Calculated properties

C24H24I6N12O2 [P-1] was studied in r2SCAN+rVV10, where its volume equals 12.9 Å³/atom.